{"compound": "(010)-oriented S6Y5 surface", "space_group": "C2/m", "system": "5.8 Å slab", "method": "r2SCAN", "remark": "doubtful: the average over energy may be far from the value at the Fermi level itself, and can even change the other way", "N(E) within ~0.2 eV of E_F [states/eV per atom]": 0.394}
{"compound": "HfIrNiRh", "space_group": "Pmmm", "method": "LDA", "N(E) within ~0.2 eV of E_F [states/eV per atom]": 0.874, "mean Fermi speed [10⁵ m/s]": 3.616}
{"compound": "Co2Ge2Ni", "space_group": "P4/mbm", "system": "P = 10 GPa", "method": "PBEsol", "N(E) within ~0.2 eV of E_F [states/eV per atom]": 0.652}
{"compound": "HfPt2Cu", "system": "(100) film, about 8 Å thick ({110} on the underlying tetragonal axes)", "method": "MS-B86bl", "N(E) within ~0.2 eV of E_F [states/eV per atom]": 0.836}
{"compound": "IrRhSi2Zn4", "system": "(11-20) thin film, ~8 Å thick, outermost Ir replaced by Co", "method": "HSE06", "N(E) within ~0.2 eV of E_F [states/eV per atom]": 0.230}
{"compound": "MoTaTiW", "space_group": "Pmmm", "method": "HSEsol", "N(E) within ~0.2 eV of E_F [states/eV per atom]": 1.007, "mean Fermi speed [10⁵ m/s]": 5.651}
{"compound": "FeIr2Mo", "space_group": "P4/mmm", "system": "ε_[001] = -2.4%, uniaxial", "method": "PBEsol", "N(E) within ~0.2 eV of E_F [states/eV per atom]": 0.788, "mean Fermi speed [10⁵ m/s]": 3.977, "total energy per atom referenced to zero strain [meV/atom]": 10.67, "uniaxial stress (tension positive) [GPa]": -10.36}
{"compound": "Au4Cd3Hf2", "space_group": "P-3m1", "method": "HSE06", "N(E) within ~0.2 eV of E_F [states/eV per atom]": 0.339}
{"compound": "HgAg5Zn2", "space_group": "I4/mmm", "method": "r2SCAN", "remark": "doubtful: the k-mesh, or the interpolation on it, may be too coarse", "N(E) within ~0.2 eV of E_F [states/eV per atom]": 0.277}
{"compound": "Gd2B", "space_group": "R-3m", "method": "HSE03", "N(E) within ~0.2 eV of E_F [states/eV per atom]": 0.562, "spin polarisation in the vicinity of the Fermi level [%]": -11.49, "maximum local spin moment [μB]": 7.268}
{"compound": "Sc3C2", "space_group": "P-3m1", "method": "OFR2", "N(E) within ~0.2 eV of E_F [states/eV per atom]": 0.461}
{"compound": "Al5In", "space_group": "P4/mmm", "method": "PBEsol", "N(E) within ~0.2 eV of E_F [states/eV per atom]": 0.441, "Drude plasma energy ħω_p averaged over directions [eV]": 11.60, "bare in-plane plasma frequency ω_p,ab [eV]": 11.94, "ħω_p,c [eV]": 10.91, "mean ρ_0 × λ over crystal directions [10⁻¹⁶ Ω m²]": 5.485, "ρλ figure of merit for basal-plane transport [10⁻¹⁶ Ω m²]": 5.192}
{"compound": "platinum digermanide (PtGe2)", "space_group": "Fm-3m", "system": "(311) slab, 9.0 Å slab", "method": "TM", "N(E) within ~0.2 eV of E_F [states/eV per atom]": 0.393}
{"compound": "FePtRhV", "space_group": "Pmmm", "system": "uniaxial strain ∥ [001]: +1%, transverse dimensions constant", "method": "r²SCAN+rVV10", "remark": "doubtful", "N(E) within ~0.2 eV of E_F [states/eV per atom]": 0.510, "mean Fermi speed [10⁵ m/s]": 3.896, "spin polarisation in the vicinity of the Fermi level [%]": -75.54, "maximum local spin moment [μB]": 3.171}
{"compound": "Ti2VRuN4", "space_group": "P-6m2", "method": "HSE06", "N(E) within ~0.2 eV of E_F [states/eV per atom]": 0.215}
{"compound": "Al2B2Ru3", "space_group": "Cmmm", "method": "optB88-vdW", "N(E) within ~0.2 eV of E_F [states/eV per atom]": 0.408}
{"compound": "InNi2Zn", "space_group": "Pmm2", "system": "fixed ZnPt2In cell", "method": "HSEsol", "N(E) within ~0.2 eV of E_F [states/eV per atom]": 0.362, "mean Fermi speed [10⁵ m/s]": 8.062}
{"compound": "MoScV4", "space_group": "F-43m", "method": "LDA", "N(E) within ~0.2 eV of E_F [states/eV per atom]": 1.769}
{"compound": "ordered Hf0.5Zr0.5B", "space_group": "P4/mmm", "method": "TPSS", "N(E) within ~0.2 eV of E_F [states/eV per atom]": 0.570, "mean Fermi speed [10⁵ m/s]": 6.543}
{"compound": "Zr4CuIn3", "space_group": "P4/mmm", "system": "on the lattice of Zr4AuIn3", "method": "r²SCAN+SOC", "N(E) within ~0.2 eV of E_F [states/eV per atom]": 0.575}
{"compound": "CoGe2Ni2Ti", "space_group": "P4mm", "system": "fixed TiPdNi2Ge2 cell", "method": "HSE06", "N(E) within ~0.2 eV of E_F [states/eV per atom]": 0.291, "spin polarisation in the vicinity of the Fermi level [%]": -26.09, "maximum local spin moment [μB]": 2.334}
{"compound": "BaPdSn3", "system": "(100) thin film, ~10 Å thick, outermost Pd replaced by Au", "method": "SG4", "remark": "doubtful", "N(E) within ~0.2 eV of E_F [states/eV per atom]": 0.349}
{"compound": "Bi3Sb2S", "space_group": "P-3m1", "method": "PBEsol", "N(E) within ~0.2 eV of E_F [states/eV per atom]": 0.545, "Voigt–Reuss–Hill shear modulus [GPa]": 18.54, "Young's modulus E in the Hill approximation [GPa]": 50.53, "c11 [GPa]": 93.56, "c12 [GPa]": 52.66, "c13 [GPa]": 50.00}
{"compound": "Mn3Ag2", "space_group": "I4/mmm", "method": "HISS", "N(E) within ~0.2 eV of E_F [states/eV per atom]": 0.352, "spin polarisation in the vicinity of the Fermi level [%]": -30.82, "maximum local spin moment [μB]": 4.593}
{"compound": "(100)-oriented Ir2NpSi2 surface", "space_group": "P4/nmm", "system": "6.1 Å slab", "method": "PBEsol", "remark": "not the ground state", "N(E) within ~0.2 eV of E_F [states/eV per atom]": 1.921, "spin polarisation in the vicinity of the Fermi level [%]": 69.34, "maximum local spin moment [μB]": 3.681}
{"compound": "Co2IrNb2Ru3", "space_group": "Pmm2", "method": "SCAN", "N(E) within ~0.2 eV of E_F [states/eV per atom]": 0.887}
{"compound": "Hf2S2SeTe", "space_group": "P3m1", "method": "TM", "N(E) within ~0.2 eV of E_F [states/eV per atom]": 0.210}
{"compound": "BiInO2", "system": "(10-10) thin film, ca. 9 Å thick, in the ordered crystal's own setting, outermost Bi sites occupied by Au", "method": "HSE06", "remark": "doubtful", "N(E) within ~0.2 eV of E_F [states/eV per atom]": 0.149}
{"compound": "(110)-oriented MoTa surface", "space_group": "P4mm", "system": "9.0 Å slab", "method": "PBEsol", "N(E) within ~0.2 eV of E_F [states/eV per atom]": 0.862}
{"compound": "CuNi2Ru3", "space_group": "P3m1", "method": "LDA (VWN)", "N(E) within ~0.2 eV of E_F [states/eV per atom]": 1.070}
{"compound": "ErZnSn", "space_group": "P63/mmc", "method": "r2SCAN", "N(E) within ~0.2 eV of E_F [states/eV per atom]": 1.583, "spin polarisation in the vicinity of the Fermi level [%]": -72.50, "maximum local spin moment [μB]": 2.807}
{"compound": "Sb3Te2", "space_group": "R-3m", "method": "PBEsol", "N(E) within ~0.2 eV of E_F [states/eV per atom]": 0.604, "c11 [GPa]": 61.37, "c12 [GPa]": 40.78, "c13 [GPa]": 40.76, "c33 [GPa]": 60.66, "c44 [GPa]": -6.99}